Simulation summary

Formula & Space group & System & Method & Cleavage energy [J m-2] \\
\hline
Bi₃SbTe₆ & Cm & 2D form, 2 layers & SevenNet-0+D3(BJ) (machine-learned potential) & 0.43 \\
Bi2Te3-type indium sesquitelluride & R-3m & 2D form, 1 layer & PBE+D3(BJ) & 0.54 \\